Simulation summary

HSE06 hybrid DFT run on Mn4ScLuC4 in F222, No. 22, +3.6% biaxial strain parallel to (001) finished: calculated bandgap energy = 0.00 eV
r2SCAN meta-GGA run on Ga5Rh2Sr in Immm, No. 71 finished: plasma energy ħω_p = 4.82 eV, root-mean-square Fermi velocity = 6.28 ×10⁵ m/s, ρλ = 13.8 ×10⁻¹⁶ Ω m², smallest principal plasma frequency = 4.25 eV, Drude plasma energy (maximum over directions) = 5.54 eV, ρ × λ (best axis) = 10.9 ×10⁻¹⁶ Ω m²
r2SCAN meta-GGA run on clinocervantite (antimony tetroxide) finished: single-axis rms displacement u_rms (Sb, 0 K) = 0.031 angstrom, single-axis rms displacement u_rms (O, 0 K) = 0.055 angstrom
r2SCAN meta-GGA run on GaAlN2 in P3m1, No. 156 finished: bulk elastic modulus = 205 GPa
r2SCAN shifted to the HSE06 gap run on K2Ti2O5 (potassium dititanate) in C2/m, No. 12 finished: n (E ∥ b, λ = 589 nm) = 1.80, index of refraction at 589 nm approximately perpendicular to the bc-plane = 1.85, refractive index at 589 nm at 8° to the c axis = 1.94
r2SCAN meta-GGA run on CsAsOF4 in P21/c, No. 14 finished: bulk elastic modulus = 19 GPa
r2SCAN meta-GGA run on Ga2CuMg8 in C2/m, No. 12 finished: mean atoms-in-molecules (AIM) basin volume for Mg = 8.6 Å^3, mean atoms-in-molecules (AIM) basin volume for Cu = 50.1 Å^3, mean atoms-in-molecules (AIM) basin volume for Ga = 48.9 Å^3
r2SCAN meta-GGA run on Pd2RhY8 in C2/m, No. 12 finished: electronic DOS at the Fermi energy = 0.88 per eV per atom